Calculated properties

Cs$_{3}$Eu$_{2}$F$_{9}$ (P-3m1); r²SCAN+rVV10; theoretical density: 4.81 g/cm3; formation energy ΔE$_{cp}$ relative to the most competing phases: 88 meV per atom; atomisation energy per atom: 4.58 eV/atom
SmLu3O6 (Ia-3); r2SCAN; theoretical density: 8.85 g/cm3; formation energy ΔE$_{cp}$ relative to the most competing phases: 18 meV per atom
Ta$_{4}$Mo$_{2}$C$_{3}$ (P3m1); r2SCAN; theoretical density: 13.16 g/cm3; average nearest-neighbor distance: 2.157 Å; lattice constant a: 3.098 Å; c-axis length: 14.45 Å; mean Mo-site bond distance (CN = 3): 2.130 Å
Fe$_{4}$AlGe (C2/m); r2SCAN; theoretical density: 7.20 g/cm3; formation energy ΔE$_{cp}$ relative to the most competing phases: 39 meV per atom; atomisation energy per atom: 4.46 eV/atom; total density of states (TDOS) at E$_{F}$: 0.42 per eV per atom
beta1-Cu3Al (Fm-3m); r2SCAN; theoretical density: 7.48 g/cm3; formation energy ΔE$_{cp}$ relative to the most competing phases: 17 meV per atom; atomisation energy per atom: 4.00 eV/atom; total density of states (TDOS) at E$_{F}$: 0.26 per eV per atom
YCrB$_{4}$ (Cmmm); r2SCAN; theoretical density: 5.239 g/cm3; average nearest-neighbor distance: 1.969 Å; lattice constant a: 7.245 Å; b: 9.346 Å; c-axis length: 3.448 Å; mean Y-site bond distance (CN = 14): 2.689 Å [lab value: YCrB4 (YCrB4 type, Pbam): density 5.14 g/cm³]
ScHfMn$_{2}$Be$_{2}$ (Imm2), non-spin-polarized; r2SCAN; theoretical density: 7.42 g/cm3; atomisation energy per atom: 4.07 eV/atom; total density of states (TDOS) at E$_{F}$: 0.761 per eV per atom
amorphous copper-cobalt-phosphorus (67 at.% Cu, 22 at.% Co and 11 at.% P); r2SCAN (remark: a learned potential made the glass); density (d): 8.416 g/cm3; average coordination number: 11.97; average bond length d$_{avg}$: 2.523 Å; formation energy E$_{f}$: 0.046 eV/atom
RbCuO2 (Cmcm); r²SCAN+U; theoretical density: 3.87 g/cm3; formation energy ΔE$_{cp}$ relative to the most competing phases: -32 meV per atom
melt-quenched amorphous arsenic-antimony-selenium (12 at.% As, 23 at.% Sb and 65 at.% Se); a learned potential (remark: the network and its density may be an artifact of the potential); mass per unit volume: 4.886 g/cm3; number density: 33.312 atoms/nm³
Ce$_{6}$PtZrO$_{15}$ (Fmmm); r2SCAN; theoretical density: 7.54 g/cm3; formation energy ΔE$_{cp}$ relative to the most competing phases: 44 meV per atom; atomisation energy per atom: 6.78 eV/atom
Bi$_{24}$RhSb$_{7}$S$_{48}$ (P1); r²SCAN+rVV10; theoretical density: 6.01 g/cm3; formation energy ΔE$_{cp}$ relative to the most competing phases: 52 meV per atom; atomisation energy per atom: 3.31 eV/atom
ZrV$_{3}$O$_{9}$ (Cc); r²SCAN+U; theoretical density: 2.92 g/cm3; formation energy ΔE$_{cp}$ relative to the most competing phases: 50 meV per atom
Nb$_{5}$S$_{8}$ (C2/m); r²SCAN+rVV10; theoretical density: 5.05 g/cm3
NdBO$_{3}$ (Pnma); r2SCAN; theoretical density: 5.74 g/cm3; formation energy ΔE$_{cp}$ relative to the most competing phases: -82 meV per atom
melt-quenched amorphous Si$_{27.7}$B$_{5.9}$Zr$_{3.3}$O$_{47.3}$N$_{15.8}$; r²SCAN+rVV10 (remark: a learned potential made the glass); density (d): 2.680 g/cm3; modulus of elasticity in tension: 102.413 GPa; mean cation coordination number: 3.960; average bond length d$_{avg}$: 1.680 Å; formation energy E$_{f}$: -2.416 eV/atom
C$_{12}$H$_{12}$Sb$_{2}$S$_{2}$ (P-1), under 3 GPa; HSE06+D3; theoretical density: 2.528 g/cm3; average nearest-neighbor distance: 1.243 Å; mean Sb-site bond distance (CN = 2): 2.047 Å
Ni$_{2}$CuAl (I4/mmm); r2SCAN; theoretical density: 7.673 g/cm3; average nearest-neighbor distance: 2.468 Å; lattice constant a: 3.734 Å; c-axis length: 6.456 Å; shortest Ni–X distance (X any atom): 2.468 Å
Bi$_{5}$SnS$_{5}$ (C2/m); r2SCAN; theoretical density: 7.097 g/cm3; average nearest-neighbor distance: 2.786 Å; lattice constant a: 13.25 Å; b: 5.926 Å; c-axis length: 8.267 Å; β angle of the conventional unit cell: 107.4 deg
Hg$_{4}$SSe$_{2}$Te (Pmm2); r2SCAN; theoretical density: 7.706 g/cm3; average nearest-neighbor distance: 2.672 Å
TiO$_{2}$-B; r2SCAN; theoretical density: 3.72 g/cm3; formation energy ΔE$_{cp}$ relative to the most competing phases: -149 meV per atom; atomisation energy per atom: 6.78 eV/atom [lab value: density 3.73 g/cm³ (TiO2(B), monoclinic); TiO2 (phase not stated): cohesive energy 435 kcal/mol]
NiAs-type RhBi (P63/mmc); r2SCAN; theoretical density: 12.32 g/cm3; formation energy ΔE$_{cp}$ relative to the most competing phases: -27 meV per atom; atomisation energy per atom: 4.05 eV/atom; total density of states (TDOS) at E$_{F}$: 0.59 per eV per atom [lab value: density 12.5 g/cm³ (X-ray)]
PSe$_{2}$ (C2); r²SCAN+D3(BJ); theoretical density: 3.970 g/cm3; average nearest-neighbor distance: 2.286 Å; lattice constant a: 14.83 Å; b: 4.294 Å; c-axis length: 11.82 Å; β angle of the conventional unit cell: 122.9 deg
YBiSe$_{3}$ (R3m); r²SCAN+rVV10; theoretical density: 6.22 g/cm3; formation energy ΔE$_{cp}$ relative to the most competing phases: 36 meV per atom; atomisation energy per atom: 4.28 eV/atom
Mo2Pb3Sb (Fmm2); r2SCAN; theoretical density: 11.64 g/cm3; average nearest-neighbor distance: 2.900 Å; lattice constant a: 5.572 Å; b: 9.639 Å; c-axis length: 9.939 Å; mean Pb-site bond distance (CN = 15): 3.366 Å
Sn$_{11}$As$_{4}$ (F-43m); r²SCAN+rVV10; theoretical density: 5.44 g/cm3; formation energy ΔE$_{cp}$ relative to the most competing phases: 76 meV per atom; atomisation energy per atom: 3.34 eV/atom
Cr$_{11}$Si$_{24}$Te (F222); r²SCANh; theoretical density: 5.28 g/cm3; formation energy ΔE$_{cp}$ relative to the most competing phases: 296 meV per atom
LiAg$_{4}$F$_{5}$ (I4); r2SCAN; theoretical density: 6.94 g/cm3; formation energy ΔE$_{cp}$ relative to the most competing phases: 20 meV per atom; atomisation energy per atom: 3.29 eV/atom
In$_{3}$Ga$_{3}$Al$_{2}$As$_{8}$ (R3m); r2SCAN; theoretical density: 5.034 g/cm3; average nearest-neighbor distance: 2.492 Å; lattice constant a: 4.124 Å; c-axis length: 81.09 Å; mean As-site bond distance (CN = 4): 2.530 Å
K$_{3}$AuO (Pm-3m); r2SCAN; theoretical density: 3.85 g/cm3; atomisation energy per atom: 2.59 eV/atom
SrLa$_{2}$ZnO$_{5}$ (P4/mmm); r2SCAN; theoretical density: 5.89 g/cm3; formation energy ΔE$_{cp}$ relative to the most competing phases: 300 meV per atom; atomisation energy per atom: 5.59 eV/atom
Cr$_{3}$Mn$_{3}$B$_{8}$ (Pmm2); r2SCAN; theoretical density: 5.99 g/cm3